Simulation summary

DFT (r2SCAN) run on alpha-Ta2C (P-3m1), dilute-limit Al incorporation finished: enthalpy of solution of Al substituting for Ta = 1.15 eV, Ta-site substitutional solution enthalpy of Al at solute saturation = 1.52 eV, misfit volume of substitutional aluminum on the tantalum sublattice = -1.9 Å³